Simulation summary

At the r2SCAN level, GaWMn2 (Fm-3m) shows a rigidity modulus of 62.2 GPa, a modulus of elasticity of 164 GPa, a Poisson's coefficient ν of 0.32, a mass density of 10.6 g/cm³, a K of 151 GPa and an A^U of 5.3.
At the r2SCAN level, WMo (P4/nmm) (2/2 SL) shows a mass density of 14.73 g/cm³, an average nearest-neighbor distance of 2.734 Å, an a-axis lattice constant of 3.159 Å, a lattice constant c of 6.319 Å, a mean nearest-neighbour (NN) distance of tungsten for a coordination number of 8 of 2.738 Å and a mean nearest-neighbour (NN) distance of molybdenum for a coordination number of 8 of 2.734 Å.
At the r2SCAN level, W2NbGe2Si4 (Fmm2) (-1.5% uniaxial strain parallel to [010]) shows an electronic DOS in a window of about ±0.2 eV centered on the Fermi energy of 0.270 states/eV per atom, an E(ε) − E(0) of 4.550 meV/atom and an axial stress under uniaxial loading (tensile positive) of -6.959 GPa.
According to r2SCAN, Cu2YO4 (I41/a) has a minimum Cu–O interatomic distance of 1.87 Å and a minimum Y–O interatomic distance of 2.37 Å.
According to r2SCAN+rVV10, ZrNaRbS3 (C2/c) has an EFG tensor eigenvalue Vzz for Rb of 2.80 ×10²¹ V/m², an electric field gradient asymmetry η at the rubidium nucleus of 0.64, a magnitude of the Rb quadrupole coupling constant of 9.05 MHz, a frequency of the uppermost Rb NQR line of 4.82 MHz, an EFG tensor eigenvalue Vzz for Na of -0.29 ×10²¹ V/m² and an electric field gradient asymmetry η at the sodium nucleus of 0.66.
According to r2SCAN+rVV10 with HSE06 band edges, substitutional Cr on the W site (CrW) in MoWSe2S2 (P-6m2) has a zero-phonon line energy E_ZPL for capture of a hole by the defect with charge -1 of 0.84 eV, an E_rel (h⁺ capture at q = -1) of 0.16 eV, a mean phonon energy ħω for hole capture at q = -1 of 26 meV, a lower bound on the HR factor for hole capture at charge -1 of 6.1, a classical activation barrier to radiationless hole capture at a centre of charge -1 of 0.72 eV and an Eem (radiative h⁺ capture, initial charge -1) of 0.68 eV.
According to r2SCAN, IrNb2Si2 (P4/mbm) has an EFG tensor eigenvalue Vzz for Nb of -5.32 ×10²¹ V/m², an electric field gradient asymmetry η at the niobium nucleus of 0.62, a magnitude of the Nb quadrupole coupling constant of 41.2 MHz and a frequency of the uppermost Nb NQR line of 6.64 MHz.
At the r2SCAN level, Au2LaGeSi (I4mm) shows a plasma frequency of 4.78 eV, an rms Fermi velocity ⟨v_F²⟩^(1/2) of 8.03 ×10⁵ m/s, a product of resistivity and mean free path of 17.6 ×10⁻¹⁶ Ω m², an ωp,min of 4.70 eV, a Drude plasma energy (maximum over directions) of 4.82 eV and a ρ0λ along the best axis of 16.7 ×10⁻¹⁶ Ω m².
At the r2SCAN with HSE06 band edges level, Mn on Sc's site in SrSc2S4 (Pnma) (site 4c at 0.08 0.25 0.9) shows an emission linewidth at 300 K for electron capture by the 0 charge state of 0.43 eV.
According to r2SCAN, ZnSrB2O5 (C2) (for T = 600 K) has a wavenumber below which vibrational modes carry 50% of the heat current of 51 cm⁻¹ and a wavenumber below which vibrational modes carry 90% of the heat current of 171 cm⁻¹.
At the r2SCAN level, substitutional Pb on the Ti site (PbTi) in amorphous Ti0.3333O0.6667 (arithmetic mean over sites) (remark: the same calculation in HSE06 failed its lab check; a learned potential made the glass) shows an ε(+/0) − Ev of 0.47 eV, an acceptor ionization energy (0/−) of 1.95 eV, an ε(−/2−) − Ev of 0.92 eV and an ε(0/2−) − Ev of 1.43 eV.
According to PBEsol, chalcopyrite AlCuTe2 (under uniaxial strain of +1.6% in the [100] direction, other dimensions fixed) has a hole eff. mass (directional harmonic avg.) of 0.235 m0, an E(ε) − E(0) of 1.598 meV/atom and an axial stress under uniaxial loading (tensile positive) of 1.242 GPa.
At the r2SCAN level, ScRbO2 (P63/mmc) shows a bulk modulus B0 of 106 GPa.
According to r2SCAN+rVV10 with HSE06 band edges, WSeS on Mo0.5W0.5Se2 (remark: this method failed a lab check: barrier for holes) has a valence band offset ΔEv (positive if lower in WSeS) of 0.451 eV.
According to r2SCAN, Al3Ni2CoHf3 (P-62m) has an average interband ε₂ between 800 and 2500 nm of 26.
At the r2SCAN and HSE06 level, IrRuInBa3O9 (P63mc) shows a C11 of 217 GPa, a C12 of 82.5 GPa, a C13 of 81.7 GPa, a C33 of 236 GPa and a C44 of 15.7 GPa.
At the r2SCAN with HSE06 band edges level, O vacancy in Ba3(BO3)P (P63/mmc) (remark: further charges may be stable) shows an ε(2+/+) − Ev of 0.12 eV, an Ec − ε(2+/+) of 2.15 eV, an ε(+/0) − Ev of 0.85 eV and a donor ionization energy (+/0) of 1.42 eV.
According to r2SCAN, Cu2Ba4O7 (P21/c) has a C11 of 164 GPa, a C12 of 59.4 GPa, a C13 of 70.0 GPa, a C22 of 137 GPa, a C23 of 53.7 GPa and a C33 of 145 GPa.
At the r2SCAN+rVV10 level, C19H15ClN2O (P-1) shows an average QTAIM charge of C of 0.10 e, an average QTAIM charge of H of 0.15 e, an average QTAIM charge of O of -1.23 e, an average QTAIM charge of N of -1.31 e and an average QTAIM charge of Cl of -0.27 e.
According to PBEsol, Ga4CdSb4Te (R3m) has a cell volume per atom of 29.6 Å3/atom.
According to r2SCAN, La2Pd4ZnSi3 (P-4m2) has an average atomic basin volume of lanthanum from Bader analysis of 21.0 Å³, an average atomic basin volume of palladium from Bader analysis of 20.4 Å³, an average atomic basin volume of zinc from Bader analysis of 13.7 Å³ and an average atomic basin volume of silicon from Bader analysis of 16.1 Å³.
At the PBEsol with spin–orbit coupling level, Ir2Ta5Ti (P-4m2) shows a bulk resistivity at room temperature of 26.0 uOhm cm.
At the r2SCAN and HSE06 level, CuCaBaO3 (C2/m) shows an ε(0) of 14.1.
According to r2SCAN+rVV10, Zn5Pt7Zr4 (P-43m) has an E_form of -0.81 eV/atom.
According to r2SCAN, Ni9VSb2 (P4/mmm) has a net magnetization of 0.00 μB/atom.
According to r2SCAN, Ba2SrPbPt2O6 (Cm) (+1.6% biaxial strain in the (010) plane, other dimensions held) has a wavenumber of the lowest-lying optical phonon at the Brillouin zone centre (negative if imaginary) of 26.08 cm⁻¹.
According to r2SCAN+U, double perovskite CrSr2SbO6 (I4/m) has an electron effective mass mn* (density of states) of 0.77 m0, an electron effective density of states (Nc) at 300 K of 1.7e+19 cm^-3, an energy difference from the first conduction band to the next with the same spin of 0.19 eV, a mh of 4.2 m0, a hole density-of-states effective mass of 4.1 m0 and an effective DOS Nv (T = 300 K) of 2.1e+20 cm^-3.
According to r2SCAN, Ga2Au2Pd (C2/m) has a rigidity modulus of 25.2 GPa, a modulus of elasticity of 70.4 GPa, a Poisson's coefficient ν of 0.40, a mass density of 13.1 g/cm³, a K of 111 GPa and an A^U of 3.3.
According to PBEsol, Zn2GaFe3 (P6/mmm) (in the Fe3GaSn2 lattice) has an electronic DOS in a window of about ±0.4 eV centered on the Fermi energy of 1.050 states/eV per atom, a maximum zone-centre vibrational frequency of the computational cell of 256.3 cm⁻¹ and a largest local magnetic moment (spin contribution) of 2.356 μ_B.
At the r2SCAN level, Ir2ScY2 (C2/m) shows a NN Ir–Ir separation of 2.62 Å, a minimum Sc–Ir interatomic distance of 2.64 Å and a minimum Y–Ir interatomic distance of 2.90 Å.
According to r2SCAN+rVV10, Hf2S2SeTe (Pm) (60% unlike-species pairs, Pm ordering) has an a-axis lattice constant of 6.294 Å, a lattice parameter b of 3.650 Å, a lattice constant c of 7.038 Å, a mass density of 6.859 g/cm³ and an average nearest-neighbor distance of 2.598 Å.
According to r2SCAN with HSE06 band edges, substitutional N on the O site (NO) in ScYO3 (P63cm) (Wyckoff position 4b at (1/3, 2/3, 0.25)) has an ε(3+/2+) − Ev of 0.62 eV, an Ec − ε(3+/2+) of 4.25 eV, an acceptor ionization energy (0/−) of 2.05 eV and an Ec − ε(0/−) of 2.83 eV.